1. Nb₇O₁₂Ta (R3, #146): r²SCAN cell volume (hexagonal axes) 820.0 Å³, number of formula units Z 3
2. Bi₂STe₂ (R3m, #160): MACE-MPA-0+D3(BJ) (machine-learned potential) cell volume (hexagonal axes, Z = 3) 462.3 Å³, volume per atom 30.82 Å³